First-principles data

hybrid DFT (HSE06) gives LaNbB4 (P6/mmm) a unit cell volume of 66.37 Å³ and a number of atoms in the cell of 6.
DFT-PBEsol predicts that Ca5PdAg4 (P4/mmm) has a unit cell volume of 234.0 Å³ and a number of formula units Z of 1.